PET-OMAD-S (machine-learned potential) gives the Pd-Rh compound PdRh (P4/mmm, #123) a mean linear thermal expansivity at 300 K of 10.61 ppm/°C, a heat-capacity-weighted average of the mode Grüneisen parameters at 300 K of 2.792, a heat capacity at 300 K under constant pressure of 48.58 J/(mol K) and an entropy at 298.15 K of 65.66 J/(mol K).
PBEsol gives the tantalum niobium boride TaNb₂B₆ (R3̄m, #166) a mean linear thermal expansivity at 300 K of 5.733 ppm/°C, a heat-capacity-weighted average of the mode Grüneisen parameters at 300 K of 1.762, a heat capacity at 300 K under constant pressure of 149.13 J/(mol K) and an entropy at 298.15 K of 125.55 J/(mol K).
PBEsol gives ZrTi3Ni4Sn4 (P-43m) a mean linear thermal expansivity at 300 K of 8.441 ppm/°C, a heat-capacity-weighted average of the mode Grüneisen parameters at 300 K of 1.562, a heat capacity at 300 K under constant pressure of 280.8 J/(mol K) and an entropy at 298.15 K of 353.4 J/(mol K).
PBEsol gives Cr (Im-3m) (at 6 GPa) a mean linear thermal expansivity at 300 K of 5.657 ppm/°C, a heat-capacity-weighted average of the mode Grüneisen parameters at 300 K of 1.560, a heat capacity at 300 K under constant pressure of 22.31 J/(mol K) and an entropy at 298.15 K of 21.38 J/(mol K). In experiments on Cr (Im-3m) at ambient pressure, the linear thermal expansion coefficient is 6 10⁻⁶/K (at STP), the heat capacity is 23.9 J/(mol K) (at STP) and the standard entropy is 23.77 J/(mol K). In experiments on Cr (bcc, Im-3m) at ambient pressure, the Grüneisen parameter is 0.94.
PET-OMAD-S (machine-learned potential) gives the Nb-V compound NbV (Pm3̄m, #221) a mean linear thermal expansivity at 300 K of 9.624 ppm/°C, a heat-capacity-weighted average of the mode Grüneisen parameters at 300 K of 1.691, a heat capacity at 300 K under constant pressure of 48.20 J/(mol K) and an entropy at 298.15 K of 69.36 J/(mol K).
PBEsol predicts that zinc telluride (ZnTe) (F4̄3m, #216) has a mean linear thermal expansivity at 300 K of 7.804 ppm/°C, a heat-capacity-weighted average of the mode Grüneisen parameters at 300 K of 0.847, a heat capacity at 300 K under constant pressure of 48.30 J/(mol K) and an entropy at 298.15 K of 81.46 J/(mol K). As measured, it has a linear thermal expansion coefficient of 8.19 10⁻⁶/K (sphalerite, 300 K), a Grüneisen parameter of 0.07 (zincblende, low-temperature limit, from thermal expansion), a heat capacity of 11.9 cal/(mol K) and a standard entropy of 77.8 J/(mol K) (zincblende, 298 K).
PBEsol predicts that Ti3InN4 (Pm-3m) has a mean linear thermal expansivity at 300 K of 9.059 ppm/°C, a heat-capacity-weighted average of the mode Grüneisen parameters at 300 K of 2.163, a heat capacity at 300 K under constant pressure of 162.56 J/(mol K) and an entropy at 298.15 K of 156.40 J/(mol K).
LDA predicts that the Ca-La compound CaLa (P4/mmm, #123) has a mean linear thermal expansivity at 300 K of 3.256 ppm/°C, a heat-capacity-weighted average of the mode Grüneisen parameters at 300 K of 0.211, a heat capacity at 300 K under constant pressure of 51.22 J/(mol K) and an entropy at 298.15 K of 103.56 J/(mol K).